Computed values

At the an estimate of Eu²⁺'s light (r2SCAN+U ΔSCF and a learned potential's force constants) level, orthorhombic KSrP (space group Pnma) shows an estimated Stokes shift of the Eu²⁺ emission of 0.28 eV and an estimated Eu²⁺ emission bandwidth at 300 K of 207 meV.